{"formula": "NiCu5Au6", "sg": "Immm", "xc": "r2SCAN", "avg. Im ε_inter for λ from 800 to 2500 nm": 24}
{"formula": "Er5Tl3", "sg": "P63/mcm", "xc": "r2SCAN", "avg. Im ε_inter for λ from 800 to 2500 nm": 28}